Computed values

Q: What does DFT (r2SCAN) give for Al2As2CaSi2 (R-3m, no. 166)?
A: The magnetic moment per formula unit is 0.00 μB.